Simulation summary

Compound & Symmetry & Method & Result \\
\hline
Na₂PbUCl₈ & P2/m & r2SCAN+U & other spins edge below the valence band top 0.04 eV; other spins edge above the conduction band bottom 1.06 eV \\
Tl3Sr2NpSe6 & C2/m & r2SCAN+rVV10 & net moment 0.17 μB/atom \\
AuSc6Se3S2 & C2/m & r2SCAN meta-GGA & mean Bader basin volume (Au) 32.1 Å³; mean Bader basin volume (Sc) 11.1 Å³; mean Bader basin volume (Se) 28.9 Å³; mean Bader basin volume (S) 25.7 Å³ \\
La₃Ni₂Zn & P2₁/c & r2SCAN meta-GGA & electrons per atom (filled shells, Zn 3d) 9.9; band centre from the Fermi level (filled shells, Zn 3d) -7.23 eV \\